Calculated properties

Formula, Symmetry, Case, Theory, Remark, Effective mass of electrons [m0]
AgScSO5, C2/c, -, GGA-PBEsol, -, 0.60
Mg3NF3, Pm-3m, -, r²SCAN, -, 0.42
LaBiIn2O6, P-6m2, -, GGA-PBEsol, -, 0.49
C18H12N2S2, C2, -, HSE06+D3(BJ), -, 2.64
C2H7N7, Pnma, -, r²SCAN+rVV10, -, 3.60
MgScNO, Pbcm, at 4.5 GPa, GGA-PBEsol, -, 0.60
CdSb2, Pna2_1, -, r²SCAN+rVV10, -, 0.17
In2GaF5, I4mm, -, r²SCAN+rVV10, -, 0.60
HfMnIrGe, F-43m, -, MS2, -, 0.36
Na2LaYO4, P2/m, -, r²SCAN, -, 0.73
Sc2InYN4, Cmmm, -, GGA-PBEsol, -, 0.28
Pb4CdTe5, R-3m, -, r²SCAN, -, 0.15
Li3BiSe4, I-42m, -, r²SCAN, doubtful, 0.58
Sr2AuO2F, R-3m, -, r²SCAN, -, 0.73
SrCaSn2O6, Pmn2_1, -, GGA-PBEsol, -, 0.40
NaAlSbH, P6_3mc, -, LDA, -, 0.27
Ra2NpS4, Pbam, -, r²SCAN+rVV10, -, 9.30
Cs4La3PuO8, R-3m, -, r²SCAN, -, 0.55
K2TbIO6, Fm-3m, -, r²SCAN, -, 0.52
CrTa2O5N, Pmn21, -, r²SCAN+U, -, 1.20
SnGe4S3Te2, R3m, "+2.4% biaxial strain in the (0001) plane, other dimensions held", r²SCAN, -, 0.27
LiYSe2, R3m, -, SG4, -, 0.57
Na2GdIO6, P2_1/c, -, r²SCAN, -, 0.77
Ba4Cl3FAt4, I-42m, -, r²SCAN+rVV10+SOC, -, 0.49
MgZn4S3Te2, Cm, -, r²SCAN, -, 0.18
YAl3O6, R-3, -, HSE, -, 0.43
Cs2MnF6, P-3m1, "+2% biaxial strain in the (0001) plane, other dimensions held", r²SCAN, -, 5.27
KAgFe2Br8, P-3, -, r²SCAN+U+rVV10, -, 17.00
Cu2CdGeSe4, Pc, -, r²SCAN, -, 0.06
lead tetrachloride (PbCl4), C2/c, -, r²SCAN+rVV10, -, 1.00
Ba2Nb2O7, C2/m, -, vdW-DF-cx, -, 1.54
K4CaSi3O9, Ama2, -, r²SCAN, -, 0.49